First-principles data

GGA-PBEsol predicts that magnesium lead sulfide (MgPbS2) (No. 123) (remark: doubtful: the cell and its end members may not have kept one structure) has a formation energy referenced to the Fm-3m phases of PbS and MgS of 165.1 meV atom⁻¹.